Calculated properties

formula & symmetry & method & absorption cross section per unit volume of a small sphere in water from 400 to 700 nm [μm²/μm³] & absorption cross section per unit volume of a small sphere in water from 700 to 1350 nm [μm²/μm³] \\
\hline
hexagonal YSiB & P-6m2, no. 187 & r2SCAN & 16 & 4.8 \\
trigonal Ti$_2$NH & P3m1, no. 156 & r2SCAN & 17 & 4.9 \\
Pd9ZnIn2 & P4/mmm & r2SCAN & 17 & 5.2 \\
orthorhombic HfCu$_2$Si & Cmcm, no. 63 & r2SCAN & 13 & 4.3 \\
hexagonal Ag$_4$Sc$_3$Ge$_2$ & P-62m, no. 189 & r2SCAN & 16 & 6.2 \\
cubic GaRhGe & F-43m, no. 216 & r2SCAN & 19 & 4.7 \\
AgPdSnSe4 & Imma & r2SCAN & 17 & 7.7 \\
TiW6Cr & P4/mmm & r2SCAN & 11 & 4.0 \\
tetragonal CoFeTi$_6$ & I4/mmm, no. 139 & r2SCAN & 12 & 5.0 \\
Y4AlSn3 & Pmm2 & r2SCAN & 14 & 7.7 \\
NiPdGe2 & Pmn21 & r2SCAN & 13 & 5.4 \\
orthorhombic Ru$_4$Hf$_3$P$_4$ & Immm, no. 71 & r2SCAN & 11 & 5.3 \\